DFT results

Formula  Symmetry  Functional  Remark  Result
NiAgIn4  P4/mmm  DFT-r2SCAN  -  unit cell volume (6 atoms) 129.7 Å³
Cd₂ZnTe₃  I-4m2  DFT-PBE  -  unit-cell volume 403.2 Å³; number of formula units Z 2
TlOH  R-3m  rev-vdW-DF2  -  unit-cell volume (hexagonal axes, 126 atoms) 2302 Å³
V₂C  P-3m1  DFT-PBEsol  -  unit cell volume 31.71 Å³; number of atoms in the cell 3
Fe2Au3Ni3  P-4m2  vdW-DF-cx  -  unit cell volume (8 atoms) 107.1 Å³
KAu₂Zn₂  I4/mmm  r2SCAN+rVV10  -  volume of the unit cell (Z = 2) 214.3 Å³; volume per atom 21.43 Å³
Be₃CoO₄  Amm2  MACE-MPA-0 (machine-learned potential)  not the ground state  cell volume V (Z = 2) 135.8 Å³; volume per atom 8.486 Å³
Au₃Al  Pm-3m  PET-OMAD-S (machine-learned potential)  -  volume of the conventional unit cell (Z = 1) 65.75 Å³
CoV₁₆Si₇O₅₆  R-3  DFT-r2SCAN  -  cell volume V (hexagonal axes) 3230 Å³; number of atoms in the cell 240
Sc₂RhAl  P4/mmm  DFT-r2SCAN  -  cell volume V 71.80 Å³; number of formula units Z 1
TaNb3Mo4  P2/m  DFT-r2SCAN  -  unit cell volume (8 atoms) 133.3 Å³; volume per atom 16.67 Å³
InGa₃AsSb₃  P3m1  r2SCAN+SOC  -  unit cell volume 230.8 Å³; number of formula units Z 1
KTaOF₄  Immm  DFT-r2SCAN  -  unit-cell volume 261.4 Å³; number of formula units Z 2
Ag₂Al₂Se₃Te  C2  DFT-PBEsol  -  unit cell volume 406.7 Å³; number of formula units Z 2
Zr₆CoGe₂  P-62m  DFT-r2SCAN  -  cell volume V 176.2 Å³; number of formula units Z 1
Ba2ZrTiSe6  Fm-3m  DFT-PBEsol  -  conventional cell volume 1054 Å³; number of atoms in the cell 40; volume per atom 26.35 Å³
HgSe  Cmc2₁  SevenNet-0+D3(BJ) (machine-learned potential)  -  cell volume V 237.0 Å³; number of atoms in the cell 8
Ti₄Fe  I4/m  SOGGA  -  unit-cell volume 147.4 Å³; number of formula units Z 2; volume per atom 14.74 Å³
ordered Mg₂Sn₀.₅Si₀.₅O₄  F-43m  DFT-r2SCAN  -  cell volume V 581.2 Å³; number of atoms in the cell 56; volume per atom 10.38 Å³
Ga4NP2As  R3m  AM05  -  unit cell volume (hexagonal axes) 444.2 Å³; number of formula units Z 3; volume per atom 18.51 Å³
InGaN₂  P3m1  DFT (LDA)  -  volume of the conventional unit cell 52.89 Å³; number of formula units Z 1; volume per atom 13.22 Å³
Sc2Au2CuAg  I4/mmm  BEEF-vdW  -  cell volume V (24 atoms) 440.7 Å³
AlBAsSb  R3m  DFT-r2SCAN  -  volume of the conventional unit cell (hexagonal axes) 255.2 Å³; number of formula units Z 3
Ba₂InSbSe₅  Cmc2₁  r2SCAN+rVV10  -  volume of the conventional unit cell 1077 Å³; number of formula units Z 4